First-principles data

## henmilite (Ca2Cu[B(OH)4]2(OH)4)
r²SCAN+U results
nearest neighbours (H–O): 0.96 Å
nearest neighbours (B–O): 1.47 Å
nearest neighbours (Cu–O): 1.94 Å
nearest neighbours (Ca–O): 2.38 Å

## SrCu4In2 [I4/mcm]
r2SCAN results
states at the Fermi level per eV per atom of its element (Sr 4d): 0.57
states at the Fermi level per eV per atom of its element (Cu 3d): 0.13
states at the Fermi level per eV per atom of its element (In 5s): 0.048
states at the Fermi level per eV per atom of its element (In 5p): 0.74

## NiFe2(PO4)2 [P21/c]
r²SCAN+U results
elastic constant (C44): 59.5 GPa
elastic constant (C55): 41.7 GPa
elastic constant (C66): 40.5 GPa
elastic constant (C15): -25.2 GPa
elastic constant (C25): -13.8 GPa
elastic constant (C35): -13.0 GPa

## Mg2In6Sn [P-1]
r2SCAN results
permittivity at 633 nm (ε1): -34
permittivity at 633 nm (ε2): 22

## AgHgSbSe2 [P21/m]
r²SCAN+SOC results
remark: The undoped crystal's own electrons and holes change the coefficient by 10 μV/K or more up to 10¹⁸ per cm³ at 300 K, up to 10¹⁹ at 600 K and up to 10²⁰ at 900 K, and the second set's often at heavier doping and lower temperature too. Those values, of which some even have their sign reversed, hang on the gap, and on giving electrons and holes the same relaxation time. r2SCAN usually makes a gap too narrow. HSE06 gives these bands a gap of 0.33 eV
undoped carriers of each sign (300 K): 2e+17 per cm³
undoped carriers of each sign (600 K): 7.2e+18 per cm³
undoped carriers of each sign (900 K): 3.6e+19 per cm³

## MgCdS2 [I-42d]
r2SCAN results
volume: 24 Å³ per atom

## Ba2NpO4 [I4/mmm]
r2SCAN results
energy above hull: 15 meV/atom
cohesive energy: 6.05 eV/atom
density: 7.21 g/cm³
formation energy with spin-orbit coupling: -3.227 eV/atom

## Ba2VO2F5 [P-1], electrons
HSE06+SOC results
remark: The electrons are so heavy that they may hop rather than move in bands, which the calculation assumes
Seebeck coefficient at 600 K (doping 1e+18 per cm³): -801 μV/K
Seebeck coefficient at 600 K (doping 1e+19 per cm³): -602 μV/K
Seebeck coefficient at 600 K (doping 1e+20 per cm³): -403 μV/K
Seebeck coefficient at 600 K (doping 1e+21 per cm³): -200 μV/K

## orthorhombic GeS(001) with a cubic pyrochlore Ca2Ta2O7(110) overlayer
r²SCAN+rVV10 with HSE06 band edges results
valence offset (film less substrate): -1.84 eV
conduction offset (film less substrate): 0.18 eV

## HgAl2TeSe3 [P1]
r²SCAN+rVV10 results
mean Bader charge (Hg): 0.36 e
mean Bader charge (Al): 2.17 e
mean Bader charge (Te): -0.97 e
mean Bader charge (Se): -1.24 e

## Ti4MnRh5 [P4/mmm]
r2SCAN results
resistivity times mean free path along worst axis: 36.9 ×10⁻¹⁶ Ω m²
spin polarisation of current: -8 %

## K2ZnCr2O8·2H2O [C2/c]
r2SCAN results
elastic constant (C11): 76.7 GPa
elastic constant (C12): 32.5 GPa
elastic constant (C13): 21.4 GPa
elastic constant (C22): 99.1 GPa
elastic constant (C23): 25.1 GPa
elastic constant (C33): 36.3 GPa

## Fe6Ge2P(10-10) slab [P-62m], slab thickness = 5.5 Å
PBEsol results
surface energy: 2.1 J/m²

## C4H14N2O11S2U [C2/c]
r²SCAN+rVV10 shifted to the HSE06 gap results
onset of direct absorption at 1 per μm: 4.34 eV
theoretical onset above band gap: 0.03 eV
onset of direct absorption at 10 per μm: 4.51 eV
direct absorption at 589 nm: 0.00 per μm
efficiency of an ideal solar cell 0.5 μm thick by direct absorption: 0.0 %

## Hf4Rh3Zn(100) slab [I4/mmm], slab thickness = 9.2 Å
r²SCAN+SOC results
work function: 4.1 eV

## LiTiIrSn [F-43m]
AM05 results
static permittivity: 32

## SrMn2P2 [I4/mmm], temperature: 300
Boltzmann equation in the hybrid HSE06 results
remark: without scattering by spins
mean lattice thermal conductivity at 300 K by the Boltzmann equation in HSE06: 3.49 W/(m K)
lattice thermal conductivity in its worst direction at 300 K by the Boltzmann equation in HSE06: 1.99 W/(m K)
ratio of the best direction's lattice thermal conductivity to the worst's at 300 K by the Boltzmann equation in HSE06: 2.13

## ordered Sn0.2Si0.8 [C2/m]
GLLB-SC results
theoretical band gap: 0.4 eV

## barium selenate [I41/a]
r²SCAN shifted to the HSE06 gap results
refractive index at long wavelengths: 1.73
electronic permittivity: 3.01
refractive index at 589 nm: 1.75
birefringence at long wavelengths: 0.010
birefringence at 589 nm: 0.010
Abbe number: 57

## Pd8Zn2S [Immm]
r2SCAN results
colour CIELAB (L*): 81
colour CIELAB (a*): -2
colour CIELAB (b*): 5
colour CIELAB (C*): 5

## Ti4CdAg [Pmmn]
PBEsol results
volume: 17 Å³ per atom

## YAlC [Cmcm], interstitial lithium
r²SCAN+D4 results
binding energy of one added Li atom: -1.51 eV
voltage for one added Li atom: -1.51 V
volume that one added Li atom takes up: 12.1 Å³
change of the cell's net moment with one Li atom added: 0.00 μB

## Na6(AsF6)F6 [P-1]
HSE06 results
theoretical band gap: 2.5 eV

## Sr2ZnZrS5 [Cmc21], at a temperature of 300 K
r2SCAN results
frequency below which heat is carried (50%): 42 cm-1
frequency below which heat is carried (90%): 143 cm-1

## ErCuS2 [Pnma], interstitial hydrogen, Δμ at the growth limit of lowest defect ΔH_f
r²SCAN with HSE06 band edges results
formation energy with Fermi level in mid gap: 1.72 eV

## rhombohedral potassium niobate [R3m], -1.5% biaxial strain parallel to (11-20)
HSE06 results
mean electron mass: 0.57 electron masses

## La6CoIr [R-3]
r2SCAN results
sizes of spin moments (with spin-orbit coupling, Co): 0.26 μB
net spin moment (with spin-orbit coupling): 0.38 μB per formula unit

## CoNi12Ag3 [P4/mmm]
EAM (force field) results
volume: 12 Å³ per atom

## KVPS5 [C2/m]
HSE06 results
theoretical least direct gap: 1.49 eV

## Ca2TiIrO6 [P21/c]
r2SCAN results
density: 6.12 g/cm³

## Mg3Y3Zn2Al, slab model of the (10-10) surface, film thickness ~13 Å, plane indexed on the ordered lattice, Gd replacing the outermost Y atoms
HSE06 results
remark: doubtful: the cells may differ in a second way, such as a distortion that only some of them made, so their differences needn't come from the stated change
work function: 3.4 eV

## interstitial Li at the Ge/Si(110) interface, 1.59×10¹⁴ cm⁻²
HSE06 results
segregation energy (from the interior of Si): -0.08 eV
segregation energy (from the interior of Ge): 0.02 eV
partition energy (inside Ge less inside Si): -0.10 eV